First-principles data

The (100) surface of Ta8Ru (I4/mmm) (9.7 Å film) was studied in MS-B86bl (remark: doubtful: it includes the strain energy of another functional's geometry), where its surface energy σ equals 3.0 J/m2. the SnAg$_2$YTe$_4$(01-18) surface (#166) was studied in r2SCAN, where its surface energy σ equals 0.3 J/m2.